DFT results

| Formula | Space group | System | measured | Method | Remark | Result |
|---|---|---|---|---|---|---|
| Sc4IrAl12 | Im-3m | - | - | DFT (r2SCAN) | - | energy above hull 58 meV/atom; cohesive energy 4.45 eV/atom; states at Fermi level 0.31 per eV per atom; unenhanced Sommerfeld coefficient 12.4 mJ/(mol K²); density 3.94 g/cm³; formation energy with spin-orbit coupling -0.543 eV/atom |
| (10-10) HfV2B6 surface | P6/mmm | t_film = 4.6 Å | - | PBEsol+DMFT | - | electronic heat capacity coefficient γ 15.570 mJ/(mol K²) |
| amorphous Ni4Pd alloy | - | - | - | DFT (r2SCAN) | a learned potential made the glass | vibrational entropy at 300 K 3.90 k_B per atom; zero-point energy 33.2 meV/atom |
| AuCu3-type YTl3 | - | - | - | PET-OMAD-S (machine-learned potential) | - | lowest optical phonon at the zone centre (negative if imaginary) 60.39 cm⁻¹; mean linear thermal expansion coefficient at 300 K 19.98 10⁻⁶/K; mean Grüneisen parameter at 300 K 2.014; heat capacity at constant pressure at 300 K 102.12 J/(mol K); entropy at 298.15 K 210.72 J/(mol K) |
| (0001) CoCu4 surface | R-3m | t_film = 10.3 Å | - | PBEsol+DMFT | - | electronic heat capacity coefficient γ 43.340 mJ/(mol K²) |
| Ba8IrPt2In | P2/m | - | - | DFT (r2SCAN) | - | energy above hull 68 meV/atom; cohesive energy 3.57 eV/atom; states at Fermi level 0.58 per eV per atom; unenhanced Sommerfeld coefficient 16.4 mJ/(mol K²); density 5.36 g/cm³; formation energy with spin-orbit coupling -0.434 eV/atom |
| Y2CBr2 | R-3m | - | - | r2SCAN+rVV10 | - | vibrational entropy (50 K) 15.5 J/(mol K); vibrational entropy (100 K) 53.0 J/(mol K); vibrational entropy (200 K) 115.5 J/(mol K); vibrational entropy (298 K) 159.0 J/(mol K); vibrational entropy (600 K) 242.0 J/(mol K); vibrational entropy (1000 K) 304.5 J/(mol K) |
| TiAl3C3 | P6_3/mmc | - | - | DFT (r2SCAN) | - | energy above hull 58 meV/atom; cohesive energy 5.84 eV/atom; states at Fermi level 0.20 per eV per atom; unenhanced Sommerfeld coefficient 3.36 mJ/(mol K²); density 3.58 g/cm³ |
| YPt2Si2 | P4/nmm | - | - | DFT (r2SCAN) | - | energy above hull 0.0 meV/atom; cohesive energy 6.13 eV/atom; states at Fermi level 0.44 per eV per atom; unenhanced Sommerfeld coefficient 5.20 mJ/(mol K²); density 10.37 g/cm³; formation energy with spin-orbit coupling -1.157 eV/atom |
| LaHfGe | I4/mmm | - | - | DFT (r2SCAN) | - | energy above hull 64 meV/atom; cohesive energy 5.41 eV/atom; states at Fermi level 0.52 per eV per atom; unenhanced Sommerfeld coefficient 3.66 mJ/(mol K²); density 8.43 g/cm³; formation energy with spin-orbit coupling -0.684 eV/atom |
| CrNi14Cu | P4/mmm | - | - | DFT (r2SCAN) | - | energy above hull 34 meV/atom; cohesive energy 4.50 eV/atom; states at Fermi level 1.12 per eV per atom; unenhanced Sommerfeld coefficient 42.1 mJ/(mol K²); density 9.08 g/cm³ |
| La4AlGe3 | Pmm2 | - | - | DFT (r2SCAN) | - | energy above hull 64 meV/atom; cohesive energy 4.71 eV/atom; states at Fermi level 0.53 per eV per atom; unenhanced Sommerfeld coefficient 10.00 mJ/(mol K²); density 6.01 g/cm³ |
| Y6MgRu5 | Immm | - | - | DFT (r2SCAN) | - | energy above hull 31 meV/atom; cohesive energy 5.11 eV/atom; states at Fermi level 0.57 per eV per atom; unenhanced Sommerfeld coefficient 16.0 mJ/(mol K²); density 7.20 g/cm³ |
| Ba2YAlO5 | P2_1/c | - | - | DFT (r2SCAN) | - | isochoric heat capacity (50 K) 44.1 J/(mol K); isochoric heat capacity (100 K) 96.3 J/(mol K); isochoric heat capacity (200 K) 153.9 J/(mol K); isochoric heat capacity (298 K) 181.8 J/(mol K); isochoric heat capacity (600 K) 210.6 J/(mol K); isochoric heat capacity (1000 K) 219.6 J/(mol K) |
| Ti2Rh3Al | P-3m1 | - | - | DFT (r2SCAN) | - | energy above hull 33 meV/atom; cohesive energy 5.84 eV/atom; states at Fermi level 0.79 per eV per atom; unenhanced Sommerfeld coefficient 11.16 mJ/(mol K²); density 8.37 g/cm³ |
| RuPdP | F-43m | - | - | DFT (r2SCAN) | - | energy above hull 61 meV/atom; cohesive energy 5.12 eV/atom; states at Fermi level 0.37 per eV per atom; unenhanced Sommerfeld coefficient 2.64 mJ/(mol K²); density 9.23 g/cm³ |
| LaNi2P2 | I4/mmm | - | - | r2SCAN, quasi-harmonic to first order, at constant pressure, with the electrons' part, if any | relaxed again to a c axis 9% longer than its try's | heat capacity at constant pressure at 300 K by r2SCAN 117.5 J/(mol K) |
| BaSn2 | I4_1/amd | - | - | DFT (r2SCAN) | - | energy above hull 68 meV/atom; cohesive energy 3.48 eV/atom; states at Fermi level 0.46 per eV per atom; unenhanced Sommerfeld coefficient 3.24 mJ/(mol K²); density 5.69 g/cm³; formation energy with spin-orbit coupling -0.630 eV/atom |
| BiMg2FeO6 | R3 | - | - | r2SCAN+U | - | isochoric heat capacity (50 K) 18 J/(mol K); isochoric heat capacity (100 K) 63 J/(mol K); isochoric heat capacity (200 K) 147 J/(mol K); isochoric heat capacity (298 K) 191 J/(mol K); isochoric heat capacity (600 K) 232 J/(mol K); isochoric heat capacity (1000 K) 243 J/(mol K) |
| layered hexagonal MgMoN2 | - | 6 GPa | - | PET-OMAD-S (machine-learned potential) | - | lowest optical phonon at the zone centre (negative if imaginary) 129.8 cm⁻¹; mean linear thermal expansion coefficient at 300 K 4.914 10⁻⁶/K; thermal expansion coefficient across the c axis at 300 K 4.198 10⁻⁶/K; thermal expansion coefficient along the c axis at 300 K 6.346 10⁻⁶/K; mean Grüneisen parameter at 300 K 1.424; heat capacity at constant pressure at 300 K 65.84 J/(mol K) |
| Rh7Pt3 | C2/m | - | - | DFT (r2SCAN) | - | energy above hull 3 meV/atom; cohesive energy 5.53 eV/atom; states at Fermi level 1.50 per eV per atom; unenhanced Sommerfeld coefficient 35.4 mJ/(mol K²); density 15.29 g/cm³; formation energy with spin-orbit coupling -0.028 eV/atom |
| CaAu4Si | Cmcm | - | - | DFT (r2SCAN) | - | energy above hull 81 meV/atom; cohesive energy 3.79 eV/atom; states at Fermi level 0.36 per eV per atom; unenhanced Sommerfeld coefficient 5.04 mJ/(mol K²); density 12.4 g/cm³; formation energy with spin-orbit coupling -0.396 eV/atom |
| V2Ru3Ir3 | Pm | - | - | DFT (r2SCAN) | - | energy above hull 3 meV/atom; cohesive energy 6.57 eV/atom; states at Fermi level 0.89 per eV per atom; unenhanced Sommerfeld coefficient 16.80 mJ/(mol K²); density 14.99 g/cm³; formation energy with spin-orbit coupling -0.376 eV/atom |
| YRh4B4 | P4_2/nmc | - | Sommerfeld coefficient = 21.96 mJ/(mol K²) (CeCo4B4 type, heat capacity) | PBEsol with the coupling to phonons | - | Sommerfeld coefficient γ 23.13 mJ/(mol K²) |